Formula & Space group & Method & Heat capacity at constant pressure at room temperature (r2SCAN) [J/(mol K)] \\
\hline
Hf2Si & I4/mcm, #140 & r²SCAN, quasi-harmonic to first order, at constant pressure, with the electrons' part, if any & 70.2 \\